First-principles data

F4 Mg1 Pb1 (space group Cmc2$_1$) was studied in r2SCAN meta-GGA, where its unit cell volume (24 atoms) equals 324.7 Å³ and its volume per atom equals 13.53 Å³.

Ca1 O2 Pt1 (space group P4/mbm) was studied in r2SCAN meta-GGA, where its unit cell volume equals 109.0 Å³, its number of formula units Z equals 2 and its volume per atom equals 13.62 Å³.

In1 Nb1 Te3 (space group P3) was studied in r2SCAN+rVV10, where its cell volume equals 1884 Å³ and its number of atoms in the cell equals 60.

C2 P1 Si1 W4 (space group P$\bar{6}$m2) was studied in AM05, where its cell volume V equals 99.88 Å³, its number of formula units Z equals 1 and its volume per atom equals 12.48 Å³.

Within HSE06 hybrid DFT, Y2HfO5 (space group Cmcm) is found to have a unit-cell volume of 493.8 Å³ and a number of atoms in the cell of 32.

Within vdW-DF-C09, Ti3Rh (space group Pm-3n) is found to have a unit-cell volume (8 atoms) of 122.5 Å³.

wurtzite MgS (space group P6$_3$mc) was studied in MACE-MPA-0 (machine-learned potential), where its conventional cell volume equals 92.78 Å³ and its number of atoms in the cell equals 4.

Li3 Sn1 (space group Fm$\bar{3}$m) was studied in r2SCAN meta-GGA, where its unit cell volume equals 283.2 Å³ and its number of formula units Z equals 4.

Within rVV10, Cu1 F12 V2 (space group P$\bar{1}$) is found to have a volume of the unit cell (Z = 1) of 189.3 Å³.

Fe1 Ni1 Sb6 (space group Pn$\bar{3}$) was studied in r2SCAN meta-GGA, where its volume of the unit cell equals 752.6 Å³, its number of atoms in the cell equals 32 and its volume per atom equals 23.52 Å³.

Within SCAN, half-Heusler YNiSb is found to have a unit cell volume of 248.5 Å³, a number of formula units Z of 4 and a volume per atom of 20.71 Å³.

zinc-blende GaP (space group F$\bar{4}$3m) was studied in GFN1-xTB (tight binding), where its cell volume equals 180.2 Å³ and its number of formula units Z equals 4.

Within r2SCAN meta-GGA, Au1 La1 Li1 O6 Y1 (space group P2$_1$) is found to have a volume of the unit cell of 241.6 Å³ and a number of formula units Z of 2.

Ta2 Ti1 (space group P4$_2$/mnm) was studied in r2SCAN meta-GGA, where its unit cell volume equals 531.9 Å³ and its number of atoms in the cell equals 30.

Within HISS, Al1 Mo1 W4 (space group P4/mmm) is found to have a unit cell volume (Z = 1) of 92.49 Å³.

BaSr3Mn4O12 (space group P-6m2) was studied in GGA-PBE (remark: not the ground state), where its conventional cell volume equals 247.3 Å³, its number of atoms in the cell equals 20 and its volume per atom equals 12.37 Å³.